First-principles data

1. Ba2BiMgO6 (space group Fm-3m): DFT-r2SCAN O NQR frequency ν_NQR (highest line) 1.33 MHz
2. filled skutterudite PrFe4Sb12: DFT-r2SCAN Sb NQR frequency ν_NQR (highest line) 66.7 MHz
3. NaBa2AmO6 (space group Fm-3m): DFT-r2SCAN O NQR frequency ν_NQR (highest line) 0.935 MHz
4. BaTiCuAs2 (space group I-4m2): DFT-r2SCAN As NQR frequency ν_NQR (highest line) 42.1 MHz